With r²SCAN, we obtain for hexagonal Sc2B3C (space group P6/mmm, #191) a net magnetic moment of 0.00 μB/formula unit. Calculations on Nd2BiO2 (space group I4/mmm) with HSE06 (remark: other calculations of this phase find no net moment) yield a total magnetic moment of 6.31 μB per formula unit. Calculations on tetragonal Mn2NiCu5 intermetallic (space group P4/mmm, #123) with r²SCAN yield a magnetic moment of 0.00 μB per formula unit. Calculations on LiBe(CO3)F (space group P31c) with HSE06 yield a net magnetic moment of 0.00 μB per formula unit. With LDA, we obtain for orthorhombic VS2 (vanadium sulfide) (space group Imma, #74) (remark: another spin order may be lower) a total spin moment per formula unit of 0.91 μB. With r²SCAN, we obtain for trigonal Co2Al2Si (cobalt aluminum silicide) (space group P-3m1, #164) a magnetic moment of 0.00 μB per formula unit. Calculations on orthorhombic CaPtSn intermetallic (space group Pnma, #62) with PBE yield a total spin moment of 0.00 μB per formula unit. With r2SCAN+rVV10, we obtain for cubic Eu2CdTl intermetallic (space group Fm-3m, #225) a total magnetic moment of 0.00 μB/formula unit. With PBEsol, we obtain for In2MnZnF6 (space group Fm-3m) (remark: other calculations of this phase find no net moment) a total magnetic moment of 5.0 μB/formula unit. Calculations on trigonal La4Bi2Te3 (lanthanum bismuth telluride) (space group P-3m1, #164) with r2SCAN+D4 yield a total magnetic moment of 0.00 μB per formula unit. With HSE06, we obtain for monoclinic Cs2WOF6 (space group Cc, #9) a magnetic moment of 0.00 μB per formula unit. Calculations on hexagonal MgMn6Si6 (magnesium manganese silicide) (space group P6/mmm, #191) with r²SCAN yield a total magnetic moment per formula unit of 0.00 Bohr magnetons. Calculations on cubic CoNiBe6 intermetallic (space group Fm-3m, #225) with r²SCAN yield a total magnetic moment of 0.84 μB/formula unit. With r²SCAN, we obtain for orthorhombic ScCrFeSi2 (scandium chromium iron silicide) (space group Pbcm, #57) a total spin moment of 0.00 μB per formula unit. Calculations on triclinic K2HgAcF8 (potassium mercury actinium fluoride) (space group P-1, #2) with r²SCAN yield a net moment per formula unit of 1.00 μB. Calculations on orthorhombic CoB (cobalt boride) (space group Pnma, #62) with r²SCAN yield a net magnetic moment of 0.00 μB per formula unit.